Simulation summary

Ni9SnZr2 [P4/mmm] by DFT-r2SCAN => states at the Fermi level per eV per atom of its element (Zr 4d) 0.098, states at the Fermi level per eV per atom of its element (Ni 3d) 0.12, states at the Fermi level per eV per atom of its element (Sn 5s) 0.015, states at the Fermi level per eV per atom of its element (Sn 5p) 0.27
InZn4Zr5 [P4/mmm] by DFT-r2SCAN => states at the Fermi level per eV per atom of its element (Zr 4d) 0.67, states at the Fermi level per eV per atom of its element (Zn 3d) 0.008, states at the Fermi level per eV per atom of its element (In 5s) 0.032, states at the Fermi level per eV per atom of its element (In 5p) 0.087
Rh2GeSb [Pmn21] by DFT-r2SCAN => states at the Fermi level per eV per atom of its element (Rh 4d) 0.16, states at the Fermi level per eV per atom of its element (Ge 4s) 0.019, states at the Fermi level per eV per atom of its element (Ge 4p) 0.11, states at the Fermi level per eV per atom of its element (Sb 5s) 0.021, states at the Fermi level per eV per atom of its element (Sb 5p) 0.12
CeGe2Ru2 [I4/mmm] by DFT-r2SCAN => states at the Fermi level per eV per atom of its element (Ce 5d) 0.41, states at the Fermi level per eV per atom of its element (Ce 4f) 0.96, states at the Fermi level per eV per atom of its element (Ru 4d) 0.46, states at the Fermi level per eV per atom of its element (Ge 4s) 0.032, states at the Fermi level per eV per atom of its element (Ge 4p) 0.18
CaIn5Ir2 [Immm] by DFT-r2SCAN => states at the Fermi level per eV per atom of its element (Ca 3d) 0.23, states at the Fermi level per eV per atom of its element (Ir 5d) 0.53, states at the Fermi level per eV per atom of its element (In 5s) 0.042, states at the Fermi level per eV per atom of its element (In 5p) 0.31
As4Ni6P2Sr3 [Immm] by DFT-r2SCAN => states at the Fermi level per eV per atom of its element (Sr 4d) 0.36, states at the Fermi level per eV per atom of its element (Ni 3d) 0.76, states at the Fermi level per eV per atom of its element (As 4s) 0.031, states at the Fermi level per eV per atom of its element (As 4p) 0.54, states at the Fermi level per eV per atom of its element (P 3p) 0.30